Calculated properties

Within PBEsol, SiO2: α-quartz with 1 B and 2 N added, and 1 O and 1 Si removed, structure 75ec88 is found to have an E − E_initial of -1.68 eV.
A 2D form of Ta2PdSe6 (C2/m, no. 12) (1 monolayer) was studied in rev-vdW-DF2, where its vacuum work function equals 5.32 eV.